r²SCAN, harmonic, at constant volume gives CaIrO$_{3}$ (space group No. 63) a r2SCAN harmonic phonon heat capacity at 298 K of 96.0 J/(mol K).